compound & symmetry & system & functional & result \\
\hline
TaMoC$_{2}$ & P$\bar{3}$m1 & - & LDA & density of states N(E) averaged over approximately E$_{F}$ ± 0.2 eV 0.551 states/eV per atom; mean magnitude of the group velocity on the Fermi surface 3.991 10⁵ m/s; modulus of rigidity (Hill average) 208.1 GPa; modulus of elasticity (Hill average) 520.6 GPa; elastic stiffness coefficient c$_{11}$ 554.9 GPa; elastic stiffness coefficient c$_{12}$ 159.3 GPa \\
Mo6AlIn & Pm-3 & on the lattice of Nb6AlIn & PBEsol & density of states N(E) averaged over approximately E$_{F}$ ± 0.2 eV 0.650 states/eV per atom \\
SrPbRu$_{2}$O$_{6}$ & I$\bar{4}$2m & - & PBE & density of states N(E) averaged over approximately E$_{F}$ ± 0.2 eV 0.480 states/eV per atom; spin polarisation of the electronic states near the Fermi level -34.34 %; maximum local spin moment 0.975 μB \\
GaSb & - & sheet, two layers, parallel, Sb over Sb & rev-vdW-DF2 & density of states N(E) averaged over approximately E$_{F}$ ± 0.2 eV 0.422 states/eV per atom; interlayer binding energy E$_{b}$ of the two sheets 0.394 J/m² \\